Computed values

formula, space group, theory, magnetic moment per formula unit [μB]
Eu2CuZnSn2, P3m1, DFT-r2SCAN, 0.00
VO(OH), P213, r2SCAN+rVV10, 2.0